{"formula": "In6AlBN2P6", "sg": "Imm2", "xc": "DFT-PBE", "cell volume V [Å³]": 667.4, "number of atoms in the cell": 32}
{"formula": "Sr2YBiO6", "sg": "C2/m", "xc": "DFT-r2SCAN", "unit-cell volume [Å³]": 298.4, "number of formula units Z": 2}
{"formula": "Ta5NbC4", "sg": "C2/m", "xc": "DFT-r2SCAN", "unit-cell volume [Å³]": 257.4, "number of formula units Z": 2}
{"formula": "half-Heusler ScPtSb", "sg": "F-43m", "xc": "r2SCANh", "conventional cell volume (Z = 4) [Å³]": 254.5}